Simulation summary

With LDA, we obtain for Pb₃CdSe₄ (P4/mmm) (+2% equibiaxial strain in (100)) a computed electronic band gap of 0.00 eV.
Calculations on YSb5O12 (R-3m) with HSE06 yield a computed electronic band gap of 4.67 eV.
With r2SCAN+U+rVV10, we obtain for Cu₂AuF₈ (C2/m) a computed electronic band gap of 0.00 eV.
With HSE06, we obtain for HgHfS₂ (R3m) a computed electronic band gap of 0.41 eV.
Calculations on TlRhCl₆ (C2) with HSE06 yield a computed electronic band gap of 2.87 eV.
Calculations on Li₄YNp₃S₈ (R3̄m) with r2SCAN yield a computed electronic band gap of 0.31 eV.
Calculations on B5N3AsP (Amm2) with LDA yield a computed electronic band gap of 0.00 eV.
Calculations on thallium antimony telluride (R3̄m) with r2SCAN yield a computed electronic band gap of 0.32 eV.
With r2SCAN, we obtain for CaRhAl₄Si₂ (P4/mmm) a computed electronic band gap of 0.00 eV.
Calculations on Li3(SO3)(OH) (P21/m) with HSE06 yield a computed electronic band gap of 6.60 eV.
With HSE06, we obtain for Ti₂TaGe (Fm3̄m) a computed electronic band gap of 0.00 eV.
With HSE06, we obtain for Na₂CaRuCl₈ (P2/m) a computed electronic band gap of 2.03 eV.
Calculations on C₂₃H₂₅NO₄ (P1̄) with HSE06+D3(BJ) (remark: doubtful: the cell isn't fully relaxed) yield a computed electronic band gap of 2.63 eV.
Calculations on rock salt lithium chloride (at the r²SCAN equilibrium geometry) with TASK yield a computed electronic band gap of 9.49 eV. Experimentally, LiCl (Fm-3m) has a band gap of 9.33 eV.
Calculations on wurtzite gallium arsenide (P6₃mc) (-1.5% equibiaxial strain in (112̄0)) with MS2 yield a computed electronic band gap of 0.87 eV. Measurements on unstrained GaAs (phase not stated) find a band gap of 1.4 eV (cesiated surface).
With HSE06, we obtain for a random alloy of In0.945Sb0.055P (F-43m) a computed electronic band gap of 0.71 eV.
With LDA, we obtain for BaSnS₂ (P2₁/c) a computed electronic band gap of 1.61 eV. Experiment gives BaSnS2 (P21/c) a band gap of 2.4 eV (monoclinic).
Calculations on Ca₂Au (Cmce) (uniaxial strain ∥ [100]: +1%) with HSE06 yield a computed electronic band gap of 0.00 eV.
Calculations on CsVSe₃ (C222₁) with r2SCAN+rVV10 yield a computed electronic band gap of 0.00 eV.
Calculations on MgZr₃N₄ (Pm3̄m) with HSE06 yield a computed electronic band gap of 0.00 eV.
Calculations on Y₂BiSbSe₆ (Pm) (constrained to the Y₂BiSbS₆ lattice) with DD-RSH-CAM+SOC yield a computed electronic band gap of 0.78 eV.
With r2SCAN, we obtain for Sc₃Ir₂Cu (Cmmm) a computed electronic band gap of 0.00 eV.
Calculations on Zr₂NiAs₄ (P4̄m2) with OFR2 yield a computed electronic band gap of 0.00 eV.
With HSE06, we obtain for CdMn₂I₆ (C2/m) a computed electronic band gap of 3.28 eV.
Calculations on Y₂GeTe₄ (P2/c) with r2SCAN+rVV10 yield a computed electronic band gap of 0.81 eV.
Calculations on Co₄Ga (I4/m) (spin-polarized, FM) with HSE06 yield a computed electronic band gap of 0.00 eV.
Calculations on Ag₂SnBiTe₄ (P2/m) with PBEsol yield a computed electronic band gap of 0.00 eV.
Calculations on C₇H₁₄N₂O₄ (P1̄) with r2SCAN+rVV10 yield a computed electronic band gap of 4.78 eV.
With LDA, we obtain for HfNb₃Ru₂ (P4/mmm) a computed electronic band gap of 0.00 eV.
Calculations on copper(I) nitride (P6₃22) with vdW-DF-C09 yield a computed electronic band gap of 0.00 eV. Measurements on Cu3N (anti-ReO3, Pm-3m) find an optical gap of 1.92 eV (UV-vis absorption).
With HSE06 with spin-orbit coupling, we obtain for GeSiH2 (P213) a computed electronic band gap of 3.68 eV.
With HSE06, we obtain for Mg₆MnAs₂ (P6̄2m) (uniaxial strain ∥ [0001]: -0.75%) a computed electronic band gap of 0.00 eV.